composition, source, unit cell volume [Å³]
"AgInSe2 (chalcopyrite, I-42d, 16 atoms per cell)", lab-measured, 435
"KNbO3 (phase II, tetragonal, P4mm, Z = 1, 543 K)", lab-measured, 65